First-principles data

According to r²SCAN, Fe3GaAsTe3 (P-3m1) has a formation energy of -0.1 eV/atom.
At the r²SCAN level, Sn3NiCa2 (No. 69) shows a formation energy of -0.5 eV/atom.
According to HSE, CdAg2SiSeS3 (No. 8) has a formation energy of -0.5 eV/atom.
According to r²SCAN+SOC, AlGa2Ti (No. 139) has a formation energy of -0.4 eV/atom.
According to MACE-MPA-0 (machine-learned potential), Ag7Pt3 (No. 38) has a formation energy of 0.0 eV/atom.
At the r²SCAN+rVV10 level, Fr4CrPo4 (I-42m) shows a formation energy of -0.7 eV/atom.
According to LDA, Sn2Pb2S3Te (No. 8) (remark: doubtful: it includes the strain energy of another functional's geometry) has a formation energy of -0.5 eV/atom.
At the r²SCAN level, Fe3Rh4 (C2/m) shows a formation energy of -0.1 eV/atom.